Simulation summary

revTPSS predicts that Sc₇Se₃S₅ (R3m) has a unit cell volume (hexagonal axes) of 872.6 Å³ and a number of atoms in the cell of 45.
PET-OMat-S (machine-learned potential) predicts that GaAl2PAs2 (Imm2) has a unit cell volume of 271.8 Å³ and a number of formula units Z of 2.
vdW-DF-cx gives Sr₂AlVO₆ (Fm3̄m) a unit cell volume (40 atoms) of 438.9 Å³.
DFT (r2SCAN) predicts that In₅GaP₂Sb₄ (Cm) has a unit cell volume of 738.2 Å³ and a number of atoms in the cell of 24.